Computed values

PtTe$_{2}$ (space group P-3m1) by DFT (PBE) -> magnetic moment 0.00 μB per formula unit
Na2BaP2 (space group I4/mmm) by r²SCAN+rVV10 -> net moment per formula unit 0.00 μB